First-principles data

Calculations on orthorhombic CsCrF5 (Immm, No. 71) with r2SCAN+U yield a unit-cell volume (Z = 2) of 232.4 Å³.
Calculations on Na5CeS4 (Immm) with r2SCAN+rVV10 yield a unit cell volume (20 atoms) of 493.2 Å³.
With r2SCAN, we obtain for orthorhombic BeAl2SiN4 (Pmn2_1, No. 31) a unit-cell volume of 150.1 Å³ and a number of formula units Z of 2.
Calculations on orthorhombic BaZnOTe (Cmcm, No. 63) with r2SCAN yield a conventional cell volume of 378.6 Å³ and a number of formula units Z of 4.
Calculations on tetragonal IrO2 (P4_2/mnm, No. 136) with PET-MAD-S 1.6 (machine-learned potential) yield a volume of the conventional unit cell of 63.86 Å³ and a number of atoms in the cell of 6.
Calculations on rhombohedral ordered Zr0.75Ti0.25Te2 (R-3m, No. 166) with rVV10 yield a unit cell volume (hexagonal axes) of 1135 Å³ and a number of atoms in the cell of 36.
Calculations on tetragonal BaRhSi3 (I4mm, No. 107) with AM05 yield a volume of the conventional unit cell of 188.6 Å³ and a number of formula units Z of 2.
Calculations on Ni2In-type MnPtGa with BEEF-vdW yield a cell volume of 93.30 Å³ and a number of formula units Z of 2.